Computed values

| Crystal | Space group | System | Theory | Result |
|---|---|---|---|---|
| WSeS on WSe2 | - | - | r²SCAN+rVV10 | binding energy 17.62 meV/Å²; spacing 3.473 Å; interface dipole 0.048 eV |
| AgGa3As2S2 | P-4m2 | on the lattice of AgGa3As2Se2 | LC-ωPBE | computed band gap 5.77 eV |